Cs3Ca3H2Cl7 (P4/mmm, #123)
functional: G0W0 from r2SCAN, before the exciton
calculated band gap by G0W0, before the exciton: 7.21 eV

NaAlSeS (Pna21)
functional: G0W0 from r2SCAN, before the exciton
calculated band gap by G0W0, before the exciton: 5.05 eV

LiInMo3O8 (P3m1, #156)
functional: G0W0 from r2SCAN, before the exciton
calculated band gap by G0W0, before the exciton: 2.69 eV

Hg4B4O8·H2O (C2, #5)
functional: G0W0 from r2SCAN, before the exciton
calculated band gap by G0W0, before the exciton: 5.29 eV

lithium aluminum sulfate (C2/m, #12)
functional: G0W0 from r2SCAN, before the exciton
calculated band gap by G0W0, before the exciton: 9.88 eV

H3AsO3 (R-3)
functional: G0W0 from r2SCAN, before the exciton
calculated band gap by G0W0, before the exciton: 7.01 eV

CsNbO2F2 (P31m, #157)
functional: G0W0 from r2SCAN, before the exciton
calculated band gap by G0W0, before the exciton: 5.54 eV

AlSbO3 (R-3)
functional: G0W0 from r2SCAN, before the exciton
calculated band gap by G0W0, before the exciton: 4.98 eV